DFT results

Task: estimate the r²SCAN result for BaSrZrO<sub>4</sub> (space group I4mm, No. 107).
Answer: electron Fröhlich coupling constant 3.88, polaron binding energy E<sub>pol</sub> (electron) 192 meV and mean polar LO phonon energy 48 meV